Crystal, Space group, Case, Theory, Remark, Result
CoRhY2, P4/mmm, -, DFT (r2SCAN), -, energy above hull 37 meV/atom; cohesive energy 5.10 eV/atom; states at Fermi level 0.17 per eV per atom; unenhanced Sommerfeld coefficient 1.60 mJ/(mol K²); density 7.14 g/cm³
Ge2Mn2Pr, I4/mmm, -, DFT (r2SCAN), -, energy above hull 0.0 meV/atom; states at Fermi level 0.45 per eV per atom; unenhanced Sommerfeld coefficient 5.25 mJ/(mol K²); density 6.83 g/cm³; net moment without 4f moments 0.00 μB per formula unit
Ni4Zn, I4/m, "(110) surface, 3.9 Å film", PBEsol+DMFT, -, electronic heat capacity coefficient γ 115.75 mJ/(mol K²)
CrHf4N4TiZr2, Imm2, -, PBEsol+DMFT, -, electronic heat capacity coefficient γ 33.62 mJ/(mol K²)
Ir3La2MnSb4, P-4m2, -, DFT (r2SCAN), -, energy above hull 97 meV/atom; cohesive energy 5.02 eV/atom; states at Fermi level 0.42 per eV per atom; unenhanced Sommerfeld coefficient 9.9 mJ/(mol K²); density 10.4 g/cm³; formation energy with spin-orbit coupling -0.742 eV/atom
Al2BaO6Zr, C2/c, -, "PET-MAD, harmonic, at constant volume, on a structure that the potential relaxed and DFT didn't", -, harmonic heat capacity at 298 K by a learned potential 182 J/(mol K)
Na2H2P2O6·6H2O, C2/c, -, r2SCAN+rVV10, -, vibrational entropy (50 K) 30 J/(mol K); vibrational entropy (100 K) 108 J/(mol K); vibrational entropy (200 K) 270 J/(mol K); vibrational entropy (298 K) 405 J/(mol K); vibrational entropy (600 K) 723 J/(mol K); vibrational entropy (1000 K) 1011 J/(mol K)
non-crystalline Fe63Nb7Si18B12, -, -, DFT (r2SCAN), a learned potential made the glass, vibrational entropy at 300 K 3.08 k_B per atom; zero-point energy 46.6 meV/atom
K8TiAs4, Fd-3m, -, r2SCAN+rVV10, -, isochoric heat capacity (50 K) 147 J/(mol K); isochoric heat capacity (100 K) 252 J/(mol K); isochoric heat capacity (200 K) 303 J/(mol K); isochoric heat capacity (298 K) 313 J/(mol K); isochoric heat capacity (600 K) 321 J/(mol K); isochoric heat capacity (1000 K) 324 J/(mol K)
MoTa4, R-3m, -, PBEsol+DMFT, -, electronic heat capacity coefficient γ 14.495 mJ/(mol K²)
ordered Mg3Ga0.5Al0.5, P4/mmm, -, DFT (r2SCAN), -, energy above hull 31 meV/atom; cohesive energy 2.12 eV/atom; states at Fermi level 0.37 per eV per atom; unenhanced Sommerfeld coefficient 3.52 mJ/(mol K²); density 2.47 g/cm³
Ni3RuV2, Cmmm, -, DFT (r2SCAN), -, energy above hull 77 meV/atom; cohesive energy 5.11 eV/atom; states at Fermi level 0.90 per eV per atom; unenhanced Sommerfeld coefficient 12.72 mJ/(mol K²); density 8.92 g/cm³